Within EAM (force field), body-centered cubic gold is found to have a volume of the unit cell (2 atoms) of 33.44 Å³.